When Ca2Ag2Al3 (space group C2/m) is calculated with r²SCAN, the colour CIELAB (L*) is 82, the colour CIELAB (a*) is 1, the colour CIELAB (b*) is 1 and the colour CIELAB (C*) is 1. We ran r²SCAN on Ti5Mn4Au (space group P4/mmm) and found that its colour CIELAB (L*) is 78, its colour CIELAB (a*) is -1, its colour CIELAB (b*) is 2 and its colour CIELAB (C*) is 2. We ran r²SCAN on Mo2Ga3Al4 (space group C2/m) and found that its colour CIELAB (L*) is 75, its colour CIELAB (a*) is 0.00, its colour CIELAB (b*) is -3 and its colour CIELAB (C*) is 3. When BaSrCa2Au (space group P4/mmm) is calculated with r²SCAN, the colour CIELAB (L*) is 82, the colour CIELAB (a*) is 5, the colour CIELAB (b*) is 4 and the colour CIELAB (C*) is 7.